Zn2GaO2N [Cmc21], S on N's site | HSE06 | E(+/0) - E_VBM 2.61 eV | E_CBM - E(+/0) 0.03 eV
pseudowollastonite-type YSiO2N [C2/c], Al on the Si site, 8f site at (0.2, 0.21, 0.12) | r2SCAN with HSE06 band edges (remark: further charges may be stable; By its imaginary polar vibration the perfect crystal would distort at 0 K, and these numbers are for the undistorted form) | E(0/-) - E_VBM 1.06 eV | E_CBM - E(0/-) 4.71 eV
CaB4S7 [Pmn21], interstitial S | HSE06 | E(2+/+) - E_VBM 0.62 eV | E_CBM - E(2+/+) 3.16 eV | E(+/0) - E_VBM 1.04 eV | E_CBM - E(+/0) 2.73 eV | E(0/2-) - E_VBM 3.70 eV | E_CBM - E(0/2-) 0.07 eV
PtS [P42/m], S self-interstitial | HSE06 | E(+/0) - E_VBM 0.66 eV | E_CBM - E(+/0) 0.59 eV
ZrP2S6 [P42/m], S vacancy, 4j, frac. coords. 0.18 0.84 0 | r2SCAN with HSE06 band edges (remark: From another starting structure this defect rearranged the whole cell, so a lower form exists, its energies are upper limits, and its levels may be wrong) | E(+/0) - E_VBM 0.40 eV | E_CBM - E(+/0) 2.10 eV
wollastonite (CaSiO3) [P-1], Si self-interstitial | r2SCAN with HSE06 band edges | E(4+/2+) - E_VBM 2.49 eV | E_CBM - E(4+/2+) 4.17 eV | E(2+/+) - E_VBM 4.47 eV | E_CBM - E(2+/+) 2.20 eV | E(-/2-) - E_VBM 5.69 eV | E_CBM - E(-/2-) 0.97 eV
monoclinic HfO2, F-La pair (F_O–La_Hf) | r²SCAN | E(+/0) - E_VBM -0.05 eV | E(0/2-) - E_VBM 4.73 eV
Mg3BN3 [P4/mmm], Mg vacancy, 2h position, fractional coordinates 0.5, 0.5, 0.26 | HSE06 (remark: further charges may be stable) | E(-/2-) - E_VBM 0.75 eV | E_CBM - E(-/2-) 0.51 eV
SnGa4O7 [Pmn21], H interstitial defect | HSE06 | E(+/-) - E_VBM 3.22 eV | E_CBM - E(+/-) 0.68 eV
Nb4SnBa6O18 [R-3m], H interstitial defect | HSE06 | E(+/0) - E_VBM 4.05 eV | E_CBM - E(+/0) 0.72 eV | E(0/-) - E_VBM 4.58 eV | E_CBM - E(0/-) 0.18 eV
GaInZnO4 [R3m], K on the In site | DD-RSH-CAM (remark: further charges may be stable) | E(-/2-) - E_VBM 2.40 eV | E_CBM - E(-/2-) 2.07 eV
CuAu-ordered AlGaAs2, Al self-interstitial | HSE06 (remark: further charges may be stable) | E(+/0) - E_VBM 1.83 eV | E_CBM - E(+/0) 0.02 eV
rock-salt RbH, K on the Rb site | HSE06 | E(2+/0) - E_VBM 1.25 eV | E_CBM - E(2+/0) 2.65 eV
BeZnTe2 [Pmn21], Mn on the Zn site | r2SCAN+rVV10 with HSE06 band edges | E(0/-) - E_VBM 2.38 eV | E_CBM - E(0/-) 0.19 eV
Rb2AgAs3Se6 [P21/c], Pr on Ag's site | HSE06 (remark: further charges may be stable; 4f levels left out) | E(2+/0) - E_VBM 0.65 eV | E_CBM - E(2+/0) 1.49 eV
InBa3Se4Br [I4/mcm], vanadium on the In site | HSE06 | E(2+/+) - E_VBM 0.40 eV | E_CBM - E(2+/+) 2.75 eV | E(+/0) - E_VBM 0.93 eV | E_CBM - E(+/0) 2.22 eV | E(0/-) - E_VBM 2.35 eV | E_CBM - E(0/-) 0.80 eV
Cu2MgSiSe4 [Pmn21], N on Se's site, site 2a at 0 0.7 0.34 | HSE06 (remark: further charges may be stable) | E(0/-) - E_VBM 0.35 eV | E_CBM - E(0/-) 1.82 eV
Ba2GeTe2Se2 [P21/m], Fe on the Ge site | HSE06 | E(0/-) - E_VBM 0.32 eV | E_CBM - E(0/-) 1.23 eV
GaSr2GeN [P21/m], B on the Ge site | r2SCAN with HSE06 band edges (remark: further charges may be stable) | E(0/-) - E_VBM 0.04 eV | E_CBM - E(0/-) 0.46 eV
tetragonal GeO2, F-vacancy pair (F_O–V_Ge) | HSE06 (remark: F_O–v_Ge(+2) can rearrange into a lower defect; the host may rearrange around F_O–v_Ge(+2); a lower state of F_O–v_Ge(+2) may be missing; F_O–v_Ge(+1) can rearrange into a lower defect; the host may rearrange around F_O–v_Ge(+1); F_O–v_Ge can rearrange into a lower defect) | E(2+/+) - E_VBM 0.52 eV | E_CBM - E(2+/+) 3.22 eV
CdAg2GeS4 [Pmn21], Cd antisite on the Ge site | HSE06 (remark: further charges may be stable) | E(+/0) - E_VBM 0.04 eV | E_CBM - E(+/0) 1.72 eV | E(0/2-) - E_VBM 0.82 eV | E_CBM - E(0/2-) 0.94 eV
amorphous SiN1.333, Ga on the Si site, site-to-site average | r²SCAN (remark: the same calculation in HSE06 failed its lab check in oxides; a learned potential made the glass) | E(0/-) - E_VBM 0.22 eV | E(-/2-) - E_VBM 2.58 eV | E(2-/3-) - E_VBM 3.10 eV | E(-/3-) - E_VBM 2.84 eV
BeHg2Te3 [Cmc21], Li on the Hg site | r2SCAN+rVV10 with HSE06 band edges | E(0/-) - E_VBM 0.02 eV | E_CBM - E(0/-) 1.20 eV
SnCdCu2TeSe3 [Cm], Al on the Sn site | r2SCAN+rVV10 with HSE06 band edges | E(0/-) - E_VBM 0.04 eV | E_CBM - E(0/-) 0.56 eV
La3Ba4F17 [P1], Ba vacancy, position 1a, x/a = 0.04, y/b = 0.63, z/c = 0.79 | r2SCAN with HSE06 band edges (remark: further charges may be stable) | E(-/2-) - E_VBM 2.61 eV | E_CBM - E(-/2-) 5.66 eV
Mg2Cd2Te3Se [C2], Te vacancy, site 2a at 0 0.26 0 | HSE06 (remark: further charges may be stable) | E(2+/0) - E_VBM 1.30 eV | E_CBM - E(2+/0) 1.03 eV
InZnAgSe3 [Cm], Zn antisite on the Ag site | r2SCAN+rVV10 with HSE06 band edges | E(+/0) - E_VBM 0.94 eV | E_CBM - E(+/0) 0.01 eV
BeCd3S4 [I-42m], N on the S site | r2SCAN with HSE06 band edges | E(2+/+) - E_VBM 0.27 eV | E_CBM - E(2+/+) 2.43 eV | E(+/-) - E_VBM 0.84 eV | E_CBM - E(+/-) 1.86 eV
double perovskite TaInBa2O6, K on the Ba site | r2SCAN with HSE06 band edges | E(0/-) - E_VBM 0.63 eV | E_CBM - E(0/-) 5.25 eV
amorphous In2O3, vanadium on the In site, site-to-site average | r²SCAN (remark: the same calculation in HSE06 failed its lab check; a learned potential made the glass) | E(2+/+) - E_VBM 1.51 eV | E(+/0) - E_VBM 2.15 eV
Zn8Se7S [F-43m], S vacancy | r2SCAN with HSE06 band edges | E(2+/0) - E_VBM 1.43 eV | E_CBM - E(2+/0) 1.04 eV
ε-Bi2O3, Li interstitial defect | r2SCAN with HSE06 band edges | E(+/0) - E_VBM 3.26 eV | E_CBM - E(+/0) 0.01 eV